Computed values

MACE-MPA-0 (machine-learned potential) gives CdSc<sub>2</sub>ZrO (space group P4/mmm) a conventional cell volume of 88.65 Å³ and a number of atoms in the cell of 5. MACE-MPA-0 (machine-learned potential) gives Ga4SiC4 (space group P63mc) a unit cell volume (Z = 2) of 217.0 Å³.